DFT results

formula & functional & remark & film's out-of-plane static permittivity \\
\hline
LaOF(001) (P4/nmm)/Al(100) (Fm-3m) stack & r2SCAN+rVV10 & this method missed its lab check & 10.7 \\